{"compound": "NiFe5", "space_group": "P4/mmm", "system": "[001] axis strained uniaxially by -1.5%", "method": "LDA+SOC", "remark": "not the ground state", "DOS within ~0.2 eV of EF [states/eV per atom]": 1.114, "largest atomic spin magnetic moment [μB]": 2.348, "maximum absolute site-resolved orbital moment m_orb [μB]": 0.066}
{"compound": "L12 PdCu3", "space_group": "Pm-3m", "method": "PBEsol", "DOS within ~0.2 eV of EF [states/eV per atom]": 0.388, "average electron speed at the Fermi level [10⁵ m/s]": 6.851}